According to PET-OMat-S (machine-learned potential), cubic SrCuTiH<sub>6</sub> (space group F-43m) has an isotropic aggregate V<sub>P</sub> of 5.108 km/s, a polycrystalline shear wave velocity of 2.616 km/s and a Debye temperature derived from elastic moduli of 383.9 K.

At the PBEsol level, tetragonal FeIr<sub>2</sub>Zn (space group P4/mmm) (remark: not the ground state) shows an isotropic aggregate V<sub>P</sub> of 4.936 km/s, a polycrystalline shear wave velocity of 2.609 km/s and a Debye temperature derived from elastic moduli of 368.9 K.